Compound	Symmetry	Case	Method	Remark	Result
TiNb2Sn	P42/mmc	-	PET-OMat-S (machine-learned potential)	-	lowest optical phonon at the zone centre (negative if imaginary) 86.76 cm⁻¹
(0 1 0) NiO4Te surface	P2_1/c	-	r2SCAN+U	-	surface energy 1.16 J/m²
CaGeO3 perovskite	Pnma	-0.75% equibiaxial strain in (100)	DFT-PBEsol	-	energy relative to the unstrained cell 1.347 meV/atom; mean in-plane stress, positive in tension -2.781 GPa
Br4Cl3Nb3Te	P3m1	-	DFT-r2SCAN	-	r2SCAN gap without the coupling 0.92 eV
BaSe3	P-421m	holes	HSE06 + spin-orbit coupling	-	highest power factor over relaxation time (300 K) 23 ×10¹⁰ W/(m K² s); highest power factor over relaxation time (600 K) 46 ×10¹⁰ W/(m K² s); highest power factor over relaxation time (900 K) 54 ×10¹⁰ W/(m K² s)
Fd-3m MgAl2O4(100)/Fm-3m LiF(100) interface	-	-	r2SCAN+rVV10	-	shortest distance across 1.87 Å
(0 0 1) IrLa4SSe2 surface	P2/m	terminated by half a layer of Se over La	r2SCAN+rVV10	-	surface energy 1.17 J/m²
Al4GaMo	P6_322	-	DFT-r2SCAN	-	mean Bader basin volume (Mo) 23.1 Å³; mean Bader basin volume (Ga) 17.8 Å³; mean Bader basin volume (Al) 12.5 Å³
Cu2MgSiTe4	Amm2	lattice parameters set to MgCu2GeTe4 values	DFT-PBEsol	-	density of states within about 0.2 eV of the Fermi level 0.304 states/eV per atom
PmCuMgSe3	P21/m	-	DFT-HSE06	4f levels left out	calculated band gap 1.46 eV
Li3Y2PaTe6	C2/m	-	r2SCAN+rVV10	-	states at Fermi level with spin-orbit coupling 0.54 per eV per atom
Be3MgSeTe3	R3m	-	PET-OMat-S (machine-learned potential)	-	volume 23.9 Å³ per atom
Pm-3m HoMg(100) on Fm-3m NaCl(100)	-	-	r2SCAN+rVV10 with HSE06 band edges	this method failed a lab check: a barrier's change between two metals on one substrate; 4f levels left out	electron barrier 0.738 eV; hole barrier 5.95 eV
KRbTe2Tl2	P-3m1	-	r2SCAN+rVV10	-	energy above hull 23 meV/atom; cohesive energy 2.67 eV/atom; density 6.09 g/cm³; formation energy with spin-orbit coupling -0.736 eV/atom
AlCuNiTi	F-43m	-	MACE-MPA-0 (machine-learned potential)	-	formation energy -0.47 eV per atom
Hf4Mn5NiSi2	Amm2	double counting: fixed, bands: r2scan, kelvin: 600	r2SCAN+DMFT at 600 K with a fixed double counting, paramagnetic	-	paramagnet's gap by DMFT 0.0 eV; paramagnet's largest lasting local moment along one axis by DMFT 0.93 μB; largest instantaneous local moment along one axis by DMFT 2.20 μB
Sb3Y3Zr2	P6_3/mcm	-	r2SCAN+rVV10	metallic, and in good metals electrons carry most of the heat	bulk over shear modulus 1.68; longitudinal sound speed 4.85 km/s; transverse sound speed 2.80 km/s; mean sound speed 3.10 km/s; Debye temperature 316 K; minimum lattice thermal conductivity 0.68 W/(m K)
(11-20) CdSTe2Zn2 surface	P3m1	film thickness 8.5 Å	HSE12	-	surface ionization energy 6.16 eV
(1 1 0) InPd3 surface	Pm-3m	terminated by 2 Pd over PdIn	DFT-r2SCAN	-	work function 4.49 eV
BiCu2Te3	Cc	-	r2SCAN+rVV10	-	resistivity times mean free path along worst axis 32.1 ×10⁻¹⁶ Ω m²
B4Co4Fe3Ni	Cmm2	Mn at the Fe position (Mn(Fe)) (next to 4 B, 8 Co, 1 Fe and 2 Ni), sublattice concentration 1/9	DFT-HSE06	doubtful: it includes the strain energy of another functional's geometry	substitution energy 0.11 eV
Ba2MoO5	Pna21	-	DFT-r2SCAN	-	electrons per atom (filled shells, Ba 5p) 5.9; band centre from the valence band top (filled shells, Ba 5p) -10.61 eV; electrons per atom (filled shells, Mo 4d) 3.4; band centre from the valence band top (filled shells, Mo 4d) -4.00 eV; electrons per atom (filled shells, O 2p) 5.0; band centre from the valence band top (filled shells, O 2p) -2.00 eV
Li2NiPb2PdSc2	P-4m2	-	DFT-r2SCAN	-	energy above hull 3 meV/atom; cohesive energy 3.75 eV/atom; density 8.30 g/cm³; formation energy with spin-orbit coupling -0.552 eV/atom
F6MoPb	P-1	-	DFT-r2SCAN	the magnetic order is undecided	largest atomic moment 1.06 μB; magnetisation 0.22 T; lead of parallel spins over the best other order 0.0 meV per magnetic atom